Simulation summary

1. TiLa3P5 (P6_3/mcm): r²SCAN atomic volume 22 Å³/atom
2. GaPt3Fe (C2/c): r²SCAN atomic volume 15 Å³/atom
3. IrCoSb2 (P-3m1): r²SCAN atomic volume 18 Å³/atom
4. Sc4AgCu2Zn (R-3m): r²SCAN atomic volume 18 Å³/atom
5. Al2Fe21B6 (Fm-3m): r²SCAN atomic volume 10 Å³/atom
6. CoAcH6 (R-3m): r²SCAN atomic volume 9 Å³/atom
7. In2Rb3I5 (C2/m): r2SCAN+rVV10 atomic volume 46 Å³/atom
8. Bi2Ag3Cs3 (Cmce): r²SCAN atomic volume 42 Å³/atom